First-principles data

crystal & space group & functional & result \\
\hline
orthorhombic CdCu$_2$GeSe$_2$S$_2$ & Fmm2 & DFT-r2SCAN & first moment of the normalized copper partial phonon density of states 114 cm^-1; first moment of the normalized cadmium partial phonon density of states 96 cm^-1; first moment of the normalized germanium partial phonon density of states 196 cm^-1; first moment of the normalized selenium partial phonon density of states 159 cm^-1; first moment of the normalized sulfur partial phonon density of states 261 cm^-1 \\
monoclinic Mo$_2$FeKO$_8$ & C2/c & r2SCAN+U & first moment of the normalized potassium partial phonon density of states 117 cm^-1; first moment of the normalized iron partial phonon density of states 243 cm^-1; first moment of the normalized molybdenum partial phonon density of states 299 cm^-1; first moment of the normalized oxygen partial phonon density of states 425 cm^-1 \\
tetragonal In$_5$RhLa & P4/mmm & DFT-r2SCAN & first moment of the normalized lanthanum partial phonon density of states 120 cm^-1; first moment of the normalized rhodium partial phonon density of states 136 cm^-1; first moment of the normalized indium partial phonon density of states 102 cm^-1 \\
monoclinic Bi$_2$WO$_{10}$Te$_2$ & C2/c & r2SCAN+rVV10 & first moment of the normalized bismuth partial phonon density of states 100 cm^-1; first moment of the normalized tungsten partial phonon density of states 195 cm^-1; first moment of the normalized tellurium partial phonon density of states 187 cm^-1; first moment of the normalized oxygen partial phonon density of states 417 cm^-1 \\
BaSn & Cmcm & DFT-r2SCAN & ⟨ω$_{ph}$⟩ 83 cm^-1; θ$_D$ (from mean phonon frequency) 159 K; largest phonon band gap 24 cm^-1; vibrational energy at 0 K 15.4 meV/atom; c$_v$ at 298 K 0.192 J/(g K) \\
triclinic V$_4$CrNiO$_{12}$ & P1 & r2SCAN+U & ⟨ω$_{ph}$⟩ 397 cm^-1; θ$_D$ (from mean phonon frequency) 761 K; largest phonon band gap 51 cm^-1; vibrational energy at 0 K 73.8 meV/atom; c$_v$ at 298 K 0.646 J/(g K) \\
monoclinic VF$_4$ & P2$_1$/c & r2SCAN+U+rVV10 & first moment of the normalized vanadium partial phonon density of states 348 cm^-1; first moment of the normalized fluorine partial phonon density of states 323 cm^-1 \\
cubic Mn$_3$W$_3$C & Fd$\bar{3}$m & DFT-r2SCAN & first moment of the normalized tungsten partial phonon density of states 134 cm^-1; first moment of the normalized manganese partial phonon density of states 232 cm^-1; first moment of the normalized carbon partial phonon density of states 650 cm^-1 \\
monoclinic Co$_6$Ba$_4$F$_{19}$ & C2 & r2SCAN+U & first moment of the normalized barium partial phonon density of states 103 cm^-1; first moment of the normalized cobalt partial phonon density of states 208 cm^-1; first moment of the normalized fluorine partial phonon density of states 261 cm^-1 \\
CaMoO3 & Pnma & r2SCAN+U & first moment of the normalized calcium partial phonon density of states 205 cm^-1; first moment of the normalized molybdenum partial phonon density of states 248 cm^-1; first moment of the normalized oxygen partial phonon density of states 414 cm^-1 \\
trigonal SrBa$_2$S$_3$ & P$\bar{3}$m1 & r2SCAN+rVV10 & first moment of the normalized barium partial phonon density of states 92 cm^-1; first moment of the normalized strontium partial phonon density of states 114 cm^-1; first moment of the normalized sulfur partial phonon density of states 185 cm^-1 \\
SrCaMgAsP & Cmc21 & r2SCAN+rVV10 & first moment of the normalized strontium partial phonon density of states 104 cm^-1; first moment of the normalized calcium partial phonon density of states 185 cm^-1; first moment of the normalized magnesium partial phonon density of states 252 cm^-1; first moment of the normalized arsenic partial phonon density of states 139 cm^-1; first moment of the normalized phosphorus partial phonon density of states 227 cm^-1 \\
orthorhombic RuGd$_3$O$_7$ & Cmc2$_1$ & DFT-r2SCAN & first moment of the normalized gadolinium partial phonon density of states 130 cm^-1; first moment of the normalized ruthenium partial phonon density of states 265 cm^-1; first moment of the normalized oxygen partial phonon density of states 405 cm^-1 \\